Simulation summary

We ran r²SCAN on Sr3SeF3 (space group R-3) and found that its nearest neighbours (Sr–F) is 2.48 Å and its nearest neighbours (Sr–Se) is 3.07 Å. We ran r²SCAN on GdYZn2As2O2 (space group P4mm) and found that its nearest neighbours (Y–O) is 2.25 Å, its nearest neighbours (Gd–O) is 2.28 Å and its nearest neighbours (Zn–As) is 2.54 Å. When Cs2Hg(CO3)2 (space group C2/m) is calculated with r²SCAN, the nearest neighbours (C–O) is 1.26 Å, the nearest neighbours (Hg–O) is 2.28 Å and the nearest neighbours (Cs–O) is 3.00 Å. When VCo5Ga2 (space group I4/mmm) is calculated with r²SCAN, the nearest neighbours (Co–Co) is 2.44 Å, the nearest neighbours (V–Co) is 2.44 Å and the nearest neighbours (Co–Ga) is 2.50 Å. We ran r²SCAN on La2Pd3Ge4Si (space group P-4m2) and found that its nearest neighbours (Pd–Ge) is 2.47 Å, its nearest neighbours (Ge–Si) is 2.57 Å and its nearest neighbours (La–Ge) is 3.33 Å. When YB2C (space group Pbam) is calculated with r²SCAN, the nearest neighbours (B–C) is 1.60 Å and the nearest neighbours (Y–C) is 2.58 Å. When Sc6Ni5Zn (space group Cmmm) is calculated with r²SCAN, the nearest neighbours (Sc–Ni) is 2.70 Å and the nearest neighbours (Sc–Zn) is 2.78 Å. We ran r²SCAN on Pt6Ge2Si (space group P-62m) and found that its nearest neighbours (Pt–Ge) is 2.45 Å and its nearest neighbours (Pt–Si) is 2.50 Å.